Crystal	Symmetry	System	Method	Remark	Result	measured
PbIF	P4/nmm	-	r²SCAN+rVV10	-	D_calc 7.43 g/cm3; energy above the lowest-energy combination of other phases -15 meV atom⁻¹; cohesive energy 3.50 eV/atom	-
NaNCO	R3m, rhombohedral	+1.5% equibiaxial strain in (0001)	GGA-PBEsol	-	average electron effective mass 0.65 mₑ	-
ScTh2Te4 (scandium thorium telluride)	C2/m, monoclinic	-	r²SCAN+rVV10, for the best-conducting or the mean polarisation	above a zero of ε1 at 0.69 eV that is too damped to count	lowest plasmon excitation energy (polarization-averaged or polarized along the best-conducting direction) 15.82 eV	-
La2Si6O15	P63/m, hexagonal	-	r²SCAN	-	average volume per atom 14 A^3/atom	-
sphalerite (zinc sulfide)	-	-	LDA	-	direction-averaged hole mass m_h (harmonic mean) 0.342 mₑ	hole mass = 0.59 m_e (zincblende, 300 K)
ordered InSb0.5As0.5	P-4m2, tetragonal	-	LDA	-	average volume per atom 30 A^3/atom	-
K3SbS3	P63	-	GGA-PBE	-	calculated E_gap 2.7 eV	-
Ti-Ru-Cu compound Ti2RuCu	P4mm, tetragonal	-	r²SCAN	-	mean Fermi velocity ⟨v_F⟩ 2.852 10⁵ m/s; isotropically averaged Drude plasma energy 4.104 eV; in-plane Drude plasma frequency 3.940 eV; ħω_p,c 4.414 eV; direction-averaged ρλ 10.22 10⁻¹⁶ Ω m²; ρλ figure of merit for basal-plane transport 10.70 10⁻¹⁶ Ω m²	-
tantalum monoboride(001) surface	Cmcm, orthorhombic	t_film = 7.9 Å	GGA-PBEsol	-	density of electronic states g(E) within roughly 0.2 eV on either side of the Fermi level 0.255 states/eV per atom	-
Li4CeGe2 (lithium cerium germanide)	R-3m, rhombohedral	-	r²SCAN+rVV10	-	net magnetization 0.0 μB/atom	-
ScMnSi (scandium manganese silicide)	P-62m, hexagonal	nonmagnetic calculation	r²SCAN	-	D_calc 4.84 g/cm3; cohesive energy 4.35 eV/atom; density of states at the Fermi energy 1.20 per eV per atom	ScMnSi (Fe2P type, P-62m): density = 4.44 g/cm³ (X-ray density, X-ray diffraction)
HfTiC (hafnium titanium carbide)	R3m, rhombohedral	-	GGA-PBEsol	without LO-TO splitting	highest Γ-point phonon frequency 616 cm-1	-
Pt3Ga2Al3Si (platinum gallium aluminum silicide)	Imm2, orthorhombic	wavelength: 532, thickness: 10	GGA-PBEsol	-	lowest plasma energy ħω_p over all polarisations 6.41 eV; optical reflectance for 532 nm light 62 %; localized surface plasmon resonance quality factor −ε_1/ε_2 at 532 nm 1.31; CIELAB lightness 86; a* value 2; b* value 48	-
BiSb3Se3Te3	Cm, monoclinic	-	SCAN	-	calculated energy of the lowest unoccupied state relative to the highest occupied state 0.179 eV	-
NiFeO2(OH)	R3m, rhombohedral	-	r²SCAN+U+rVV10	-	D_calc 4.85 g/cm3; energy above the lowest-energy combination of other phases 43 meV atom⁻¹	-
LiN (lithium nitride)	Immm, orthorhombic	-	r²SCAN	-	D_calc 1.95 g/cm3; energy above the lowest-energy combination of other phases -42 meV atom⁻¹; cohesive energy 3.57 eV/atom; density of states at the Fermi energy 0.18 per eV per atom	-
CaPb2UO6 (calcium lead uranium oxide)	P21/c, monoclinic	-	PET-OMat corrected by r²SCAN, by classical dynamics	-	activation energy of oxygen self-diffusion with 2% vacancies on the oxygen sublattice from molecular dynamics with a DFT-corrected interatomic potential 0.55 eV	-
ordered TiSi0.625Ge0.375	C2/m, monoclinic	-	MACE-MPA-0 (machine-learned potential)	doubtful	wavenumber of the lowest-lying optical phonon at the Brillouin zone centre (negative if imaginary) -68.42 cm-1	-
yttrium oxyiodide	P4/nmm, tetragonal	-	r²SCAN	-	high-frequency dielectric constant ε_∞ (r2SCAN) 4.52	-
TlSr2FeO5 (thallium strontium iron oxide)	P4/mmm, tetragonal	-	r²SCAN	-	calculated E_gap 0.0 eV	-
CaScO2 (calcium scandium oxide)	I41/amd, tetragonal	-	r²SCAN	-	formation energy -3.1 eV/atom	-
ordered Si0.5Ge0.5	P-3m1, trigonal	uniaxially strained by +1.2% along [0001]	r²SCAN	-	average strain perpendicular to the loading direction -0.157 %	-
Ge:Tl ([Tl] = 10^17.7 cm⁻³) grown at 450 °C	-	-	VASP (PBEsol with hybrid band edges)	-	chemical potential excess over saturation 0.572 eV	-
GaAs doped with beryllium (10^19 cm⁻³) and antimony (10^20.7 cm⁻³) at a growth temperature of 1000 °C and an anion share of 0.58	-	-	our DFT code (r²SCAN)	-	decimal logarithm of the hole number density per cubic centimetre 19.00; common logarithm of the compensating charge per cubic centimetre 15.07; log10 of the solid solubility limit in atoms/cm³ 20.90; chemical potential excess over saturation -0.141 eV	-